Simulation summary

crystal & symmetry & system & theory & remark & result \\
\hline
Pb2Y2O7 & Fd-3m & - & r2SCAN shifted to the HSE06 gap & - & direct absorption coefficient at 589 nm 0.00 per μm; ideal PCE at 0.5 μm absorber thickness (direct transitions only) 2.7 % \\
Mg5Au2In2 & Cmce & - & r2SCAN & - & ħω_p (intraband, unscreened) 5.58 eV; minimum unscreened ħω_p over polarizations 5.16 eV; energy of the lowest-lying plasmon 10.13 eV; plasmonic FOM (−Re ε/Im ε) at 633 nm 1.5; solar-weighted absorptance of an optically thick sample 17 %; daylight transmittance of a 10 nm film 21 % \\
Pt2AgSn & Fm-3m & - & r2SCAN & - & ε1 at 633 nm -4.8; imaginary part of the relative permittivity at 633 nm 8.0 \\
Sr(NO3)2 & Pa-3 & (111) facet, terminated by 3 O over 3 O and 3 N & r2SCAN & - & γ_surf 0.26 J/m^2 \\
FePS & P21/c & at 300 K & r2SCAN & - & a-axis lattice thermal conductivity 62 W/m-K; κph ∥ b 64 W/m-K; lattice thermal conductivity κl in the c direction 66 W/m-K \\
LuAgPb & P-62m & - & r2SCAN & metallic, and in good metals electrons carry most of the heat & ratio of bulk modulus to shear modulus 2.24; longitudinal sound velocity 3.26 km s⁻¹; speed of sound (transverse waves) 1.73 km s⁻¹; average sound speed v_avg 1.93 km s⁻¹; Debye temperature θD 200 K; minimum lattice thermal conductivity κ_min 0.45 W/m-K \\
Rh5IrZn6 & Cmmm & - & r2SCAN & - & N(EF) 0.53 per eV per atom \\
NbP2 & C2/m & +3.6% strain along the [010] axis, no transverse cell relaxation & MS0 & - & strain energy 16.15 meV atom⁻¹; uniaxial tensile stress (negative in compression) 9.000 GPa \\
cubic spinel Ge3N4 & - & S atom occupying a N lattice site (SN), μi fixed by the host's decomposition phases & r2SCAN with HSE06 band edges & further charges may be stable & energy of formation for net charge 0 with the electron chemical potential at the VBM 4.05 eV; energy of formation for net charge -1 with the electron chemical potential at the VBM 6.96 eV \\
BaCu6Sn2 & P4/mmm & 119Sn Mössbauer parameters & r2SCAN & - & Sn Mössbauer isomer shift with respect to CaSnO3 or SnO2 1.94 mm/s; tin quadrupole splitting Δ -0.93 mm/s; EFG Vzz (Sn) 11.2 ×10²¹ V/m²; EFG asymmetry (Sn) 0.00 \\
CuAl3In2Se8 & P-4 & - & HSE06 & - & volume per atom 25.7 Å³ per atom \\
monoclinic ErO(OH) & - & - & r2SCAN & 4f levels left out & energy above hull (E_hull) 0.0 meV atom⁻¹; crystallographic density Dx 7.85 g/cm^3 \\
Cu5Zn4In & P4/mmm & - & LDA & - & density of states N(E) averaged over approximately EF ± 0.4 eV 0.221 states/eV per atom \\
Zr3TiS8 & P-43m & - & PBEsol+DMFT & - & calculated VBM–CBM gap 1.03 eV \\
Li2ZrTeO6 & R3 & conduction electrons & r2SCAN + SOC & - & Seebeck coefficient at 300 K and a carrier concentration of 1e+18 cm⁻³ -561 μV K⁻¹; Seebeck coefficient at 300 K and a carrier concentration of 1e+19 cm⁻³ -364 μV K⁻¹; Seebeck coefficient at 300 K and a carrier concentration of 1e+20 cm⁻³ -178 μV K⁻¹; Seebeck coefficient at 300 K and a carrier concentration of 1e+21 cm⁻³ -53 μV K⁻¹ \\
Cd2GeS4 & I-4 & - & PBEsol & - & calculated VBM–CBM gap 1.66 eV \\
InAlSe2 & I4/mcm & calculated at 300 K & r2SCAN+rVV10 & - & median group velocity of heat-carrying phonons along the direction of lowest thermal conductivity 1.2 km s⁻¹; κ-weighted median phonon lifetime for transport along the least conductive direction 7.8 ps \\
PtSnS & P213 & - & HSE06 & - & calculated VBM–CBM gap 1.13 eV \\
Pd2Cu3Au & Cmmm & - & r2SCAN & - & color coordinate L* 83; colour parameter a* 1; b* value 6; CIELAB chroma C* 6 \\
LuSnSbO6 & P312 & - & r2SCAN & - & shear modulus 83 GPa; tensile modulus 214 GPa \\
film of Li2Te (110) on c-BN (110) & - & - & r2SCAN+rVV10 with HSE06 band edges & - & valence band offset of the film with respect to the substrate 3.34 eV; conduction band offset of the film with respect to the substrate 0.47 eV \\
zircon-type YbPO4 & - & calculated at 600 K & r2SCAN & - & size of cubic forces relative to harmonic forces in per cent for classical thermal motion 18; percent of heat-carrying phonon scattering due to four-phonon processes 12; coherences' conductivity κC as a percentage of total lattice thermal conductivity 6 \\
Zr6CoBi2 & P-62m & - & r2SCAN & - & net magnetization 0.00 μB/atom \\
GaAl2As3 & Cc & As on Al's site, site 4a at 0.5 0.08 0.5 & HSE06 & - & ε(+/2+) − Ev 0.72 eV; Ec − ε(+/2+) 1.36 eV; ε(0/+) − Ev 1.11 eV; Ec − ε(0/+) 0.96 eV; ε(-/0) − Ev 2.03 eV; Ec − ε(-/0) 0.04 eV \\
Al6P2As3Sb & P3m1 & - & PBEsol & - & polycrystalline transverse sound velocity 3.309 km s⁻¹; Debye temperature (elastic) 386.1 K \\
Sc4AlSnN2 & P-6m2 & - & r2SCAN & - & plasma energy ħω_p 3.89 eV; √⟨v_F²⟩ 4.72 ×10⁵ m/s; λ × ρ0 16.2 ×10⁻¹⁶ Ω m²; ωp,min 1.62 eV; largest principal plasma frequency 4.62 eV; electrical resistivity times electron mean free path (ρ·λ) for transport along the best axis 11.7 ×10⁻¹⁶ Ω m² \\
YFe3Ga2 & P6/mmm & - & r2SCAN + SOC & - & net spin magnetization 0.72 T \\
Mo2Co6P3 & Pmmn & - & r2SCAN & - & volume per atom 11.4 Å³ per atom \\
SnSi4C5 & R3m & - & PBEsol & without LO-TO splitting & ω_max(Γ) 911 cm^-1 \\
AlAs & - & complex formed by a Te atom occupying an As lattice site and the As vacancy (TeAs–VAs) & HSE06 & Te_As–v_As can rearrange into a lower defect & binding energy Eb (Te_As^{•} + V_As^{•} -> (Te_As-V_As)^{••}, > 0 is attractive) -0.08 eV; binding energy Eb (Te_As^{•} + V_As′ -> (Te_As-V_As)^{×}, > 0 is attractive) 0.67 eV \\
Ag3HS2 & R-3m & - & r2SCAN shifted to the HSE06 gap & - & ordinary index no at 589 nm (E ⊥ c) 2.55; refractive index at 589 nm for light polarized along c 2.91 \\
ZrSnS3 & Pnma & Sb on Sn's site, in the growth that favours it most & r2SCAN+rVV10 with HSE06 band edges & further charges may be stable & energy of formation for net charge +1 with the electron chemical potential at the VBM -0.76 eV \\